First-principles data

DFT (r2SCAN) run on InAu2PtSr (Imm2, no. 44) finished: optical dielectric constant (real part, 633 nm) = -6.6, imaginary part of the dielectric function at 633 nm = 12
DFT (r2SCAN) run on CuAu-type InMg finished: optical dielectric constant (real part, 633 nm) = -29, imaginary part of the dielectric function at 633 nm = 35
DFT (r2SCAN) run on Au2Pd3Ca (P6/mmm, no. 191) finished: optical dielectric constant (real part, 633 nm) = -8.6, imaginary part of the dielectric function at 633 nm = 20
DFT (r2SCAN) run on SnAlHf4C2 (P-6m2, no. 187) finished: optical dielectric constant (real part, 633 nm) = 0.37, imaginary part of the dielectric function at 633 nm = 16
DFT (r2SCAN) run on Zr5Ge2As2 (Cmce, no. 64) finished: optical dielectric constant (real part, 633 nm) = 1.9, imaginary part of the dielectric function at 633 nm = 14
DFT (r2SCAN) run on Ti6NS2 (C2/m, no. 12) finished: optical dielectric constant (real part, 633 nm) = -0.96, imaginary part of the dielectric function at 633 nm = 23
DFT (r2SCAN) run on Al8Cu4Sr (I4/mmm, no. 139) finished: optical dielectric constant (real part, 633 nm) = -5.3, imaginary part of the dielectric function at 633 nm = 36
DFT (r2SCAN) run on Al4Pd3NiLa2 (P-4m2, no. 115) finished: optical dielectric constant (real part, 633 nm) = -8.1, imaginary part of the dielectric function at 633 nm = 12
r2SCAN+rVV10 run on TaSeS (P3m1) finished: optical dielectric constant (real part, 633 nm) = -1.7, imaginary part of the dielectric function at 633 nm = 5.5
r2SCAN+rVV10 run on SnLa4PS2 (P2/m, no. 10) finished: optical dielectric constant (real part, 633 nm) = 4.8, imaginary part of the dielectric function at 633 nm = 7.2
DFT (r2SCAN) run on Mg6Rh2Pd (P-3m1) finished: optical dielectric constant (real part, 633 nm) = -7.0, imaginary part of the dielectric function at 633 nm = 12
DFT (r2SCAN) run on AuCaGe2 (Cmcm, no. 63) finished: optical dielectric constant (real part, 633 nm) = 0.54, imaginary part of the dielectric function at 633 nm = 12